{"compound": "Ag3InF6", "space_group": "No. 14", "method": "DFT-r2SCAN", "unit cell volume [Å³]": 296.2, "number of formula units Z": 2}
{"compound": "MgZnO2", "space_group": "No. 156", "method": "DFT-PBE", "unit cell volume [Å³]": 147.2, "number of formula units Z": 3}
{"compound": "Ru3Ir4Co", "space_group": "No. 38", "method": "DFT-PBEsol", "unit cell volume [Å³]": 213.1, "number of atoms in the cell": 16}
{"compound": "LaYO3", "space_group": "R-3", "method": "PET-OMat-S (machine-learned potential)", "unit cell volume (hexagonal axes) [Å³]": 486.8, "number of formula units Z": 6}
{"compound": "CoNiGeSi", "space_group": "No. 4", "method": "SevenNet-0 (machine-learned potential)", "unit cell volume (Z = 2) [Å³]": 94.41, "volume per atom [Å³]": 11.80}
{"compound": "B2 RuAl", "method": "r2SCAN+rVV10", "unit cell volume (Z = 1) [Å³]": 26.36, "volume per atom [Å³]": 13.18}
{"compound": "GaSe", "space_group": "No. 225", "method": "PBE+D3(BJ)", "unit cell volume [Å³]": 161.5, "number of atoms in the cell": 8}
{"compound": "alpha-Ta", "method": "r2SCAN+rVV10", "unit cell volume [Å³]": 36.08, "number of atoms in the cell": 2, "volume per atom [Å³]": 18.04}
{"compound": "Mn2Pt3Ni3", "space_group": "No. 8", "method": "DFT-PBEsol", "remark": "not the ground state", "unit cell volume [Å³]": 204.8, "number of atoms in the cell": 16}
{"compound": "TiV2MoO6", "space_group": "No. 146", "method": "DFT-r2SCAN", "remark": "doubtful", "unit cell volume (hexagonal axes, Z = 3) [Å³]": 312.6}
{"compound": "Lu2YN3", "space_group": "No. 71", "method": "DFT-PBE", "unit cell volume (12 atoms) [Å³]": 167.1}
{"compound": "SrGa3", "space_group": "No. 221", "method": "DFT-PBE", "unit cell volume (4 atoms) [Å³]": 93.17}
{"compound": "orthorhombic FeS2", "method": "DFT-PBEsol", "unit cell volume (Z = 2) [Å³]": 77.82}
{"compound": "TiNb2Mo4", "space_group": "No. 160", "method": "PET-OMAD-S (machine-learned potential)", "unit cell volume (hexagonal axes, Z = 3) [Å³]": 346.2}
{"compound": "HfO2", "space_group": "No. 12", "method": "DFT-r2SCAN", "unit cell volume [Å³]": 343.6, "number of formula units Z": 8}
{"compound": "LiAl5Sb5I", "space_group": "No. 160", "method": "r2SCAN+rVV10", "unit cell volume (hexagonal axes, Z = 3) [Å³]": 1040}
{"compound": "ZnScF5", "space_group": "No. 109", "method": "DFT-PBE", "unit cell volume [Å³]": 436.8, "number of atoms in the cell": 28}
{"compound": "ScZr2Ga6", "space_group": "No. 191", "method": "DFT-PBEsol", "unit cell volume [Å³]": 156.1, "number of formula units Z": 1, "volume per atom [Å³]": 17.34}
{"compound": "Sc2InAlN4", "space_group": "No. 99", "method": "DFT-r2SCAN", "unit cell volume (8 atoms) [Å³]": 88.48, "volume per atom [Å³]": 11.06}
{"compound": "TaMo7", "space_group": "P4/mmm", "method": "DFT-HSE06", "unit cell volume (8 atoms) [Å³]": 125.5, "volume per atom [Å³]": 15.68}
{"compound": "TaNb2", "space_group": "No. 63", "method": "HISS", "unit cell volume [Å³]": 215.6, "number of formula units Z": 4}
{"compound": "Rb3LaNp2O9", "space_group": "No. 164", "method": "DFT-r2SCAN", "unit cell volume [Å³]": 251.4, "number of atoms in the cell": 15}
{"compound": "Co2WAl2", "space_group": "I4/mmm", "method": "PET-OMat-S (machine-learned potential)", "unit cell volume (10 atoms) [Å³]": 136.7}
{"compound": "CuGeSb2Se5", "space_group": "P3m1", "method": "rev-vdW-DF2", "unit cell volume [Å³]": 210.4, "number of atoms in the cell": 9}